Computed values

With DFT (PBEsol), we obtain for tantalum niobium oxide (TaNb3O8) (P2/m, no. 10) a cell volume V (12 atoms) of 140.0 Å³.
With r2SCAN+rVV10, we obtain for strontium tantalum oxide (Sr3Ta4O12) (Im-3, no. 204) a cell volume V (Z = 2) of 506.2 Å³.
Calculations on CuInSn intermetallic (F-43m, no. 216) with PET-OMat-S (machine-learned potential) yield a unit cell volume (12 atoms) of 263.9 Å³ and a volume per atom of 22.00 Å³.
With PBE+rVV10L, we obtain for PtAu intermetallic (R-3m, no. 166) a unit cell volume (hexagonal axes, Z = 3) of 98.78 Å³.
Calculations on In2PAs (P3m1, no. 156) with r2SCAN meta-GGA yield a volume of the unit cell of 108.4 Å³ and a number of formula units Z of 1.
With r2SCAN meta-GGA, we obtain for Ag2Au4Al intermetallic (Cmmm, no. 65) a unit cell volume (14 atoms) of 243.0 Å³.
Calculations on RbSc(SeO3)2 (P63mc, no. 186) with r2SCAN+D4 yield a unit cell volume (Z = 2) of 327.8 Å³ and a volume per atom of 16.39 Å³.
Calculations on Pb3TeO4I2 (Amm2, no. 38) with DFT (PBEsol) yield a cell volume V of 437.4 Å³ and a number of atoms in the cell of 20.
With r2SCAN0, we obtain for rubidium thallium yttrium fluoride (Rb2TlYF6) (Fm-3m, no. 225) a volume of the conventional unit cell (Z = 4) of 868.0 Å³ and a volume per atom of 21.70 Å³.
Calculations on Ag3PSe4 (Pmn21) with r2SCAN meta-GGA yield a unit cell volume (Z = 2) of 389.4 Å³.
Calculations on TlAg5Se3 (P4/nbm) with r2SCAN meta-GGA yield a unit-cell volume (Z = 2) of 397.4 Å³ and a volume per atom of 22.08 Å³.
With HSE06 hybrid DFT, we obtain for cadmium mercury zinc selenide (CdHg3Zn2Se6) (Cm, no. 8) a unit cell volume (24 atoms) of 653.5 Å³ and a volume per atom of 27.23 Å³.
With HSE06 hybrid DFT, we obtain for SrNiAl2 intermetallic (Cmcm, no. 63) a volume of the conventional unit cell (16 atoms) of 333.5 Å³.
Calculations on tungsten trioxide (Pm-3m, no. 221) with DFT-LDA yield a unit-cell volume of 54.27 Å³ and a number of formula units Z of 1.
With rev-vdW-DF2, we obtain for GeBi2Sb2S7 (P-3m1) a unit-cell volume of 291.4 Å³ and a number of atoms in the cell of 12.
With rVV10, we obtain for L12 ZrRh3 (Pm-3m, no. 221) a unit cell volume (Z = 1) of 63.56 Å³.